Calculated properties

With DFT-PBEsol, we obtain for monoclinic AuCr₂GaO₄ in C2/m (remark: not the ground state) a total moment μ_tot of 5.69 μB per formula unit.
With DFT (r2SCAN), we obtain for MoAs2Te2 in P3m1 a total moment μ_tot of 0.00 μB per formula unit.
Calculations on triclinic Ag₂CdSiTe₃Se in P1 with r²SCAN+rVV10 yield a total moment μ_tot of 0.00 μB per formula unit.
With DFT (LDA), we obtain for trigonal Cs₂NaFeI₆ in P-3m1 (remark: another spin order may be lower) a total moment μ_tot of 4.45 μB per formula unit.
With LDA+U, we obtain for tetragonal DyPtSi₃ in I4mm (remark: another spin order may be lower) a total moment μ_tot of 4.33 μB per formula unit.
Calculations on tetragonal Ba₂MgF₆ in I4/m with r²SCAN0 yield a total moment μ_tot of 0.00 μB per formula unit.
Calculations on MgFeBr4 in P-1 with r²SCAN+U yield a total moment μ_tot of 0.00 μB per formula unit.
Calculations on tetragonal V₂Pt₃ in I4/mmm with DFT (LDA) yield a total moment μ_tot of 0.00 μB per formula unit.
With r²SCAN+rVV10, we obtain for Fr2LiGdAt6 in Fm-3m a total moment μ_tot of 0.00 μB per formula unit.
With DFT (r2SCAN), we obtain for trigonal FeCoPd in P3m1 (remark: another spin order may be lower) a total moment μ_tot of 5.10 μB per formula unit.
With DFT (r2SCAN), we obtain for hexagonal CeZnMg in P6₃/mmc (remark: another spin order may be lower) a total moment μ_tot of 1.41 μB per formula unit.
With vdW-DF3-opt2, we obtain for rock-salt ThC in Fm-3m a total moment μ_tot of 0.00 μB per formula unit.
Calculations on fluorite-type CrH₂ with DFT-PBEsol (remark: not the ground state) yield a total moment μ_tot of 0.76 μB per formula unit.
Calculations on trigonal FeMnCo₂Pt₈ in P-31m with HISS (remark: another spin order may be lower) yield a total moment μ_tot of 15.02 μB per formula unit.
With DFT (r2SCAN), we obtain for cubic MoCo₃ in Pm-3m (remark: another spin order may be lower) a total moment μ_tot of 1.20 μB per formula unit.
With r²SCAN+rVV10, we obtain for monoclinic Cd₃Pt(OH)₆F₂ in C2/m a total moment μ_tot of 0.00 μB per formula unit.